Computed values

Formula & Symmetry & Case & Theory & Result \\
\hline
Fe8Sn & I4/mmm, #139 & - & r2SCAN & calculated band gap 0.00 eV \\
AlCa2Na5O16P4 & Cc, #9 & - & HSE06 & calculated band gap 6.62 eV \\
B6VZr2 & P6/mmm, #191 & - & r2SCAN & shear modulus 228 GPa; Young's modulus 521 GPa; Poisson ratio 0.14; density 5.74 g/cm³; hydrostatic bulk modulus 242 GPa; universal anisotropy index 0.14 \\
Mg9LaY2 & R-3m & Ba substituting for La, 1 in 4 & mBEEF & density of states within about 0.4 eV of the Fermi level 0.793 states/eV per atom \\